Compound	Space group	System	Theory	Remark	Lattice thermal conductivity κ$_b$ at 300 K from BTE calculations with an ML potential [W m⁻¹ K⁻¹]	MLIP-based BTE lattice thermal conductivity along c at 300 K [W m⁻¹ K⁻¹]
VCr$_2$BaO$_6$	Cmcm	temperature: 300	Boltzmann equation in PET-OMat, on a structure that the potential relaxed and DFT didn't	without scattering by spins	8.82	3.96